- NiPO₄ [Pna2₁]: r2SCAN+U cell volume V 337.2 Å³, number of formula units Z 4
- GeSi₂ [P3̄m1]: r2SCAN cell volume V (6 atoms) 125.3 Å³
- Hf2TeO6 [P21/c]: r2SCAN+rVV10 cell volume V (Z = 8) 896.4 Å³
- Ca3Al2Si3O12 [Ia-3d]: r2SCAN cell volume V (Z = 8) 1661 Å³, volume per atom 10.38 Å³
- USn3 [Pm-3m]: PBEsol (remark: not the ground state) cell volume V 93.69 Å³, number of atoms in the cell 4
- wurtzite HgS: r2SCAN cell volume V 104.3 Å³, number of atoms in the cell 4, volume per atom 26.06 Å³
- Hf₂Cu₂SnSiAsP [I2₁2₁2₁]: r2SCAN cell volume V 527.8 Å³, number of formula units Z 4
- rubidium sodium sulfide (RbNaS) [P4/nmm]: r2SCAN+rVV10 cell volume V (6 atoms) 163.3 Å³, volume per atom 27.22 Å³